Calculated properties

N-type conduction in monoclinic Bi1 F5 Zn1 (C2/c, monoclinic) was studied in HSE06 + SOC, where its highest power factor normalised by the relaxation time at room temperature equals 8.3 ×10¹⁰ W/(m K² s), its highest power factor normalised by the relaxation time at 600 K equals 17 ×10¹⁰ W/(m K² s) and its highest power factor normalised by the relaxation time at 900 K equals 20 ×10¹⁰ W/(m K² s). Valence-band holes in tetragonal AgTaO₃ was studied in HSE06 + SOC, where its highest power factor normalised by the relaxation time at room temperature equals 25 ×10¹⁰ W/(m K² s), its highest power factor normalised by the relaxation time at 600 K equals 54 ×10¹⁰ W/(m K² s) and its highest power factor normalised by the relaxation time at 900 K equals 61 ×10¹⁰ W/(m K² s). Within r2SCAN + SOC, valence-band holes in triclinic C₂H₃KN₈O₂ (P-1, triclinic) (remark: The holes are so heavy that they may hop rather than move in bands, which the calculation assumes) is found to have a highest power factor normalised by the relaxation time at room temperature of 3.7 ×10¹⁰ W/(m K² s), a highest power factor normalised by the relaxation time at 600 K of 3.5 ×10¹⁰ W/(m K² s) and a highest power factor normalised by the relaxation time at 900 K of 2.9 ×10¹⁰ W/(m K² s). Within HSE06 + SOC, valence-band holes in orthorhombic ordered Rb₀.₅Li₀.₅NH₂ (Pnma, orthorhombic) is found to have a highest power factor normalised by the relaxation time at room temperature of 8.6 ×10¹⁰ W/(m K² s), a highest power factor normalised by the relaxation time at 600 K of 10 ×10¹⁰ W/(m K² s) and a highest power factor normalised by the relaxation time at 900 K of 9.9 ×10¹⁰ W/(m K² s). Within r2SCAN + SOC, n-type conduction in tetragonal In1 Rh2 Sb1 Ta2 (I-42d, tetragonal) (remark: The undoped crystal's own electrons and holes change the coefficient by 10 μV/K or more up to 10¹⁸ per cm³ at 900 K, and the second set's often at heavier doping and lower temperature too. Those values hang on the gap, and on giving electrons and holes the same relaxation time. HSE06 gives these bands a gap of 1.21 eV) is found to have a highest power factor normalised by the relaxation time at room temperature of 7.3 ×10¹⁰ W/(m K² s), a highest power factor normalised by the relaxation time at 600 K of 18 ×10¹⁰ W/(m K² s) and a highest power factor normalised by the relaxation time at 900 K of 27 ×10¹⁰ W/(m K² s). N-type conduction in tetragonal B2 C2 Ca1 (I4/mcm, tetragonal) was studied in HSE06 + SOC, where its highest power factor normalised by the relaxation time at room temperature equals 8.5 ×10¹⁰ W/(m K² s), its highest power factor normalised by the relaxation time at 600 K equals 30 ×10¹⁰ W/(m K² s) and its highest power factor normalised by the relaxation time at 900 K equals 66 ×10¹⁰ W/(m K² s). Within HSE06 + SOC, valence-band holes in monoclinic La1 S6 Sc3 (P2₁/m, monoclinic) is found to have a highest power factor normalised by the relaxation time at room temperature of 3.9 ×10¹⁰ W/(m K² s), a highest power factor normalised by the relaxation time at 600 K of 9.0 ×10¹⁰ W/(m K² s) and a highest power factor normalised by the relaxation time at 900 K of 13 ×10¹⁰ W/(m K² s). Within r2SCAN + SOC, n-type conduction in orthorhombic ordered Cd₀.₂₅Zn₀.₇₅O (Pmn2₁, orthorhombic) (remark: The undoped crystal's own electrons and holes change the coefficient by 10 μV/K or more up to 10¹⁸ per cm³ at 900 K, and the second set's often at heavier doping and lower temperature too. Those values hang on the gap, and on giving electrons and holes the same relaxation time. r2SCAN usually makes a gap too narrow. HSE06 gives these bands a gap of 1.98 eV) is found to have a highest power factor normalised by the relaxation time at room temperature of 1.5 ×10¹⁰ W/(m K² s), a highest power factor normalised by the relaxation time at 600 K of 4.2 ×10¹⁰ W/(m K² s) and a highest power factor normalised by the relaxation time at 900 K of 7.8 ×10¹⁰ W/(m K² s). Within HSE06 + SOC, n-type conduction in tetragonal B1 K1 N2 Na2 (I4/mmm, tetragonal) is found to have a highest power factor normalised by the relaxation time at room temperature of 2.8 ×10¹⁰ W/(m K² s), a highest power factor normalised by the relaxation time at 600 K of 7.8 ×10¹⁰ W/(m K² s) and a highest power factor normalised by the relaxation time at 900 K of 14 ×10¹⁰ W/(m K² s). N-type conduction in hexagonal Na2 Se2 (P6₃/mmc, hexagonal) was studied in HSE06 + SOC, where its highest power factor normalised by the relaxation time at room temperature equals 2.4 ×10¹⁰ W/(m K² s) and its highest power factor normalised by the relaxation time at 600 K equals 7.5 ×10¹⁰ W/(m K² s). Within r2SCAN + SOC, valence-band holes in orthorhombic Ba1 O4 Y2 (Pnma, orthorhombic) is found to have a highest power factor normalised by the relaxation time at room temperature of 9.0 ×10¹⁰ W/(m K² s), a highest power factor normalised by the relaxation time at 600 K of 15 ×10¹⁰ W/(m K² s) and a highest power factor normalised by the relaxation time at 900 K of 16 ×10¹⁰ W/(m K² s). Within HSE06 + SOC, valence-band holes in tetragonal Al1 Co2 Sb1 Ta2 (I-42d, tetragonal) is found to have a highest power factor normalised by the relaxation time at room temperature of 12 ×10¹⁰ W/(m K² s), a highest power factor normalised by the relaxation time at 600 K of 30 ×10¹⁰ W/(m K² s) and a highest power factor normalised by the relaxation time at 900 K of 41 ×10¹⁰ W/(m K² s). Within r2SCAN + SOC, valence-band holes in monoclinic Ir1 P2 (P2₁/c, monoclinic) (remark: The undoped crystal's own electrons and holes change the coefficient by 10 μV/K or more up to 10¹⁹ per cm³ at 900 K, and the second set's often at heavier doping and lower temperature too. Those values hang on the gap, and on giving electrons and holes the same relaxation time. r2SCAN usually makes a gap too narrow. HSE06 gives these bands a gap of 1.17 eV) is found to have a highest power factor normalised by the relaxation time at room temperature of 19 ×10¹⁰ W/(m K² s), a highest power factor normalised by the relaxation time at 600 K of 51 ×10¹⁰ W/(m K² s) and a highest power factor normalised by the relaxation time at 900 K of 79 ×10¹⁰ W/(m K² s). Within r2SCAN + SOC, electrons in La2HfO5 (C2/c) is found to have a highest power factor normalised by the relaxation time at room temperature of 4.1 ×10¹⁰ W/(m K² s), a highest power factor normalised by the relaxation time at 600 K of 10 ×10¹⁰ W/(m K² s) and a highest power factor normalised by the relaxation time at 900 K of 16 ×10¹⁰ W/(m K² s). Within HSE06 + SOC, n-type conduction in orthorhombic Ag1 Ba1 S1 Se2 Y1 (Cmcm, orthorhombic) is found to have a highest power factor normalised by the relaxation time at room temperature of 3.5 ×10¹⁰ W/(m K² s), a highest power factor normalised by the relaxation time at 600 K of 10 ×10¹⁰ W/(m K² s) and a highest power factor normalised by the relaxation time at 900 K of 19 ×10¹⁰ W/(m K² s). Within HSE06 + SOC, electrons in Cu2MgSiSeS3 (Cm) is found to have a highest power factor normalised by the relaxation time at room temperature of 10 ×10¹⁰ W/(m K² s), a highest power factor normalised by the relaxation time at 600 K of 33 ×10¹⁰ W/(m K² s) and a highest power factor normalised by the relaxation time at 900 K of 62 ×10¹⁰ W/(m K² s). Within HSE06 + SOC, valence-band holes in monoclinic ordered YAgTe₀.₅Se₁.₅ (Cm, monoclinic) is found to have a highest power factor normalised by the relaxation time at room temperature of 3.6 ×10¹⁰ W/(m K² s), a highest power factor normalised by the relaxation time at 600 K of 15 ×10¹⁰ W/(m K² s) and a highest power factor normalised by the relaxation time at 900 K of 29 ×10¹⁰ W/(m K² s). Within HSE06 + SOC, n-type conduction in cubic O7 Pt2 Sc2 (Fd-3m, cubic) is found to have a highest power factor normalised by the relaxation time at room temperature of 8.2 ×10¹⁰ W/(m K² s), a highest power factor normalised by the relaxation time at 600 K of 21 ×10¹⁰ W/(m K² s) and a highest power factor normalised by the relaxation time at 900 K of 32 ×10¹⁰ W/(m K² s). Electrons in CdZn2Te3 (Cc) was studied in HSE06 + SOC, where its peak thermoelectric power factor per relaxation time at 600 K for a thermopower magnitude of 100 μV/K or more equals 3.6 ×10¹⁰ W/(m K² s) and its peak thermoelectric power factor per relaxation time at 900 K for a thermopower magnitude of 100 μV/K or more equals 8.0 ×10¹⁰ W/(m K² s). N-type conduction in monoclinic ordered BeGeAs₀.₅P₁.₅ (C2, monoclinic) was studied in HSE06 + SOC, where its highest power factor normalised by the relaxation time at room temperature equals 7.1 ×10¹⁰ W/(m K² s), its highest power factor normalised by the relaxation time at 600 K equals 28 ×10¹⁰ W/(m K² s) and its highest power factor normalised by the relaxation time at 900 K equals 60 ×10¹⁰ W/(m K² s). N-type conduction in monoclinic Cl4 Nb1 (C2/m, monoclinic) was studied in r2SCAN + SOC (remark: The undoped crystal's own electrons and holes change the coefficient by 10 μV/K or more up to 10¹⁸ per cm³ at 900 K, and the second set's often at heavier doping and lower temperature too. Those values hang on the gap, and on giving electrons and holes the same relaxation time. r2SCAN usually makes a gap too narrow. HSE06 gives these bands a gap of 2.02 eV), where its highest power factor normalised by the relaxation time at room temperature equals 7.1 ×10¹⁰ W/(m K² s), its highest power factor normalised by the relaxation time at 600 K equals 12 ×10¹⁰ W/(m K² s) and its highest power factor normalised by the relaxation time at 900 K equals 12 ×10¹⁰ W/(m K² s). Within r2SCAN + SOC, valence-band holes in orthorhombic Ga1 O8 Sr4 Ta1 (Cmmm, orthorhombic) is found to have a highest power factor normalised by the relaxation time at room temperature of 13 ×10¹⁰ W/(m K² s), a highest power factor normalised by the relaxation time at 600 K of 26 ×10¹⁰ W/(m K² s) and a highest power factor normalised by the relaxation time at 900 K of 32 ×10¹⁰ W/(m K² s). Within r2SCAN + SOC, n-type conduction in itsiite (Ba₂CaSi₄B₂O₁₄) is found to have a highest power factor normalised by the relaxation time at room temperature of 3.0 ×10¹⁰ W/(m K² s), a highest power factor normalised by the relaxation time at 600 K of 8.3 ×10¹⁰ W/(m K² s) and a highest power factor normalised by the relaxation time at 900 K of 14 ×10¹⁰ W/(m K² s). Valence-band holes in alpha-LiAlO₂ (R-3m, rhombohedral) was studied in HSE06 + SOC, where its highest power factor normalised by the relaxation time at room temperature equals 28 ×10¹⁰ W/(m K² s), its highest power factor normalised by the relaxation time at 600 K equals 62 ×10¹⁰ W/(m K² s) and its highest power factor normalised by the relaxation time at 900 K equals 90 ×10¹⁰ W/(m K² s).